Simulation summary

Compound & Symmetry & Theory & Unit cell volume [Å³] & Number of formula units Z \\
\hline
La$_{4}$NiAu$_{3}$Pb$_{4}$ & P$\bar{4}$3m & DFT-r2SCAN & 339.7 & 1 \\